Simulation summary

RbNiCl3 (P63/mmc) / MACE-MPA-0+D3(BJ) (machine-learned potential) / cell volume V (10 atoms): 249.2 Å³ / volume per atom: 24.92 Å³
TiCu4Al3 (I4/mmm, no. 139) / r²SCAN / volume of the unit cell (16 atoms): 211.6 Å³
Nb2V3Al (R-3m) / BEEF-vdW / unit cell volume (hexagonal axes): 277.2 Å³ / number of formula units Z: 3 / volume per atom: 15.40 Å³
RbK4AgSb2 (R-3m) / r²SCAN / cell volume V (hexagonal axes, 24 atoms): 911.1 Å³
W4S3Se5 (P3m1, no. 156) / rVV10 / unit cell volume: 243.5 Å³ / number of atoms in the cell: 12
AuCrO2 (P63/mmc) / LDA+U (remark: not the ground state) / cell volume V: 93.69 Å³ / number of atoms in the cell: 8
RuCuO3 (Pmmm, no. 47) / BEEF-vdW / volume of the unit cell (5 atoms): 58.51 Å³ / volume per atom: 11.70 Å³
AlB2-type TaB2 / PBEsol / volume of the conventional unit cell: 27.09 Å³ / number of atoms in the cell: 3
MgLi2TiS4 (I-42m, no. 121) / MACE-MPA-0 (machine-learned potential) / volume of the conventional unit cell: 350.2 Å³ / number of formula units Z: 2 / volume per atom: 21.89 Å³
Ta2Co (I4/mcm, no. 140) / EAM (force field) / unit cell volume: 188.8 Å³ / number of formula units Z: 4
HfVO4 (Cm) / PET-OMat-S (machine-learned potential) / unit cell volume (Z = 4): 326.3 Å³
W3MoS8 (Imm2, no. 44) / SevenNet-0+D3(BJ) (machine-learned potential) / unit cell volume (24 atoms): 414.5 Å³
Sr2PbSb2 (Cmc21) / PBEsol / conventional cell volume (Z = 4): 685.0 Å³
In3AlAs2Sb2 (P3m1, no. 156) / r²SCAN / unit-cell volume (8 atoms): 242.2 Å³ / volume per atom: 30.28 Å³
Ti2ZrNi4Si4 (Immm, no. 71) / PET-OMat-S (machine-learned potential) / volume of the unit cell (Z = 2): 294.5 Å³
TaMo (P4/nmm, no. 129) / AM05 / volume of the unit cell: 65.31 Å³ / number of atoms in the cell: 4